Simulation summary

- Ta8Tm7LiC16 [P-1]: DFT (r2SCAN) mean atomic volume 13 Å³/atom
- Sb2Te2O7 [C2/m]: r2SCAN+rVV10 mean atomic volume 16 Å³/atom